Simulation summary

Q: What does r²SCAN+rVV10 give for Au(111) (Fm-3m) deposited on Al(111) (Fm-3m)?
A: The work of separation is 2.55 J/m², the shortest distance across is 2.51 Å and the contact potential is 1.13 eV.

Q: What does PET-OMat-S (machine-learned potential) give for monoclinic HfTiWAl2Ga (Cm, no. 8) (SL with (m, n) = (1, 1))?
A: The volume is 16.9 Å³ per atom.

Q: What does DFT-r2SCAN give for tetragonal La2RhZn3Ga4 (P-4m2, no. 115)?
A: The states at the Fermi level per eV per atom of its element (La 5d) is 0.87, the states at the Fermi level per eV per atom of its element (La 4f) is 0.093, the states at the Fermi level per eV per atom of its element (Rh 4d) is 0.96, the states at the Fermi level per eV per atom of its element (Zn 3d) is 0.017, the states at the Fermi level per eV per atom of its element (Ga 4s) is 0.047 and the states at the Fermi level per eV per atom of its element (Ga 4p) is 0.45.

Task: estimate the r²SCAN+U result for monoclinic SrMoF5 (C2/c, no. 15).
Answer: energy above hull 51 meV/atom and density 4.27 g/cm³

Q: What does r²SCAN+rVV10 give for CsNdCdTe3 (Cmcm) (at 300 K)?
A: The lattice thermal conductivity (a) is 1.4 W/(m K), the lattice thermal conductivity (b) is 0.40 W/(m K) and the lattice thermal conductivity (c) is 0.91 W/(m K).

Q: What does DFT-HSE06 give for RbPbSbBr6 (P312)?
A: The calculated least direct gap is 3.39 eV, the calculated band gap with spin-orbit coupling is 3.06 eV and the calculated least direct gap with spin-orbit coupling is 3.06 eV.

Task: estimate the DFT-r2SCAN result for tetragonal CoNiGe4 (P4/mmm, no. 123).
Answer: density 7.60 g/cm³, energy above competing phases 43 meV/atom, cohesive energy 4.23 eV/atom and states at Fermi level 0.24 per eV per atom

Q: What does r²SCAN+U give for tetragonal Ca2YbCu2O4Cl2 (I4/mmm, no. 139)?
A: The electrons per atom (filled shells, O 2p) is 5.1, the band centre from the Fermi level (filled shells, O 2p) is -4.29 eV, the electrons per atom (filled shells, Cl 3p) is 5.7 and the band centre from the Fermi level (filled shells, Cl 3p) is -4.80 eV.

Q: What does r²SCAN+D3(BJ) give for a substitutional sulfur impurity at the tellurium site (S_Te) in tetragonal Cu2HgSnTe4 (I-42m, no. 121) (1 out of 16)?
A: The substitution energy is -0.33 eV.

Task: estimate the DFT-r2SCAN result for a (110) slab of orthorhombic Ti2CuAuSi2 (Pmn21, no. 31).
Answer: surface energy 1.81 J/m²

Q: What does r²SCAN+U and HSE06 give for rhombohedral MnSnF6 (R-3, no. 148)?
A: The highest polar longitudinal frequency is 634 cm-1.

Q: What does DFT-r2SCAN give for cubic Sr6NbO8 (Fm-3m, no. 225)?
A: The quadrupole coupling size (Nb) is 34.4 MHz and the highest NQR line (Nb) is 5.73 MHz.

Q: What does DFT-r2SCAN give for rhombohedral RbSn2(AsO4)3 (R-3c, no. 167)?
A: The hole mass (in the ab plane) is 4.2 m_e and the hole mass (along c) is 10 m_e.

Task: estimate the DFT-r2SCAN result for orthorhombic YCuSn3 (Pbcm, no. 57).
Answer: nearest neighbours (Cu–Sn) 2.67 Å, nearest neighbours (Sn–Sn) 3.02 Å and nearest neighbours (Y–Sn) 3.12 Å

Q: What does DFT-r2SCAN give for tetragonal Sc4RhIn (P4/mmm, no. 123) (at the lattice parameters of Hf4RhIn)?
A: The lowest optical phonon at the zone centre (negative if imaginary) is 82.70 cm⁻¹.

Q: What does DFT-r2SCAN give for cubic La3YN4 (I-43m, no. 217)?
A: The formation energy is -1.60 eV per atom.

Task: estimate the DFT-r2SCAN result for cubic UCu4Au (F-43m, no. 216).
Answer: interband ε2 (0.5 eV) 101, interband ε2 (0.75 eV) 61, interband ε2 (1 eV) 29, interband ε2 (1.25 eV) 11, interband ε2 (1.5 eV) 12 and interband ε2 (2 eV) 19

Task: estimate the DFT-r2SCAN result for tetragonal CaNiRuGa2 (I-4m2, no. 119).
Answer: quadrupole coupling size (Ni) 5.53 MHz, highest NQR line (Ni) 2.76 MHz, field gradient Vzz (Ru) 5.05 ×10²¹ V/m², field gradient's asymmetry (Ru) 0.00, quadrupole coupling size (Ru) 56.1 MHz and highest NQR line (Ru) 16.8 MHz

Task: estimate the r²SCAN with HSE06 band edges result for tantalum on the magnesium site (Ta_Mg) in monoclinic Mg2TaN3 (C2/m, no. 12) (defect at 2d (0, 0.5, 0.5), synthesis conditions under which it forms most readily) (remark: further charges may be stable).
Answer: formation energy with Fermi level in mid gap -1.86 eV

Q: What does DFT-r2SCAN give for orthorhombic Y2Au3Ge (Pmm2, no. 25)?
A: The volume is 21.2 Å³ per atom.

Task: estimate the r²SCAN+rVV10 result for orthorhombic K2TlCdCl5 (Immm, no. 71).
Answer: band centre from the valence band top (filled shells, Cd 4d) -6.58 eV, electrons per atom (filled shells, Cl 3p) 5.7 and band centre from the valence band top (filled shells, Cl 3p) -1.21 eV

Task: estimate the HSE06 with spin–orbit coupling result for InAs/In0.0625Al0.9375As0.0625Sb0.9375 on InAs(001).
Answer: electron barrier from the first layer into the second 1.357 eV, hole barrier from the first layer into the second -0.258 eV, calculated first layer's gap 0.300 eV and calculated second layer's gap 1.398 eV

Task: estimate the r²SCAN+rVV10 result for Ge44In11Se26Te19 glass (remark: a learned potential made the glass).
Answer: density 5.37 g/cm³

Q: What does r²SCAN+U+rVV10 give for monoclinic RbMnGeBr5 (C2/c, no. 15)?
A: The formation energy is -1.14 eV per atom.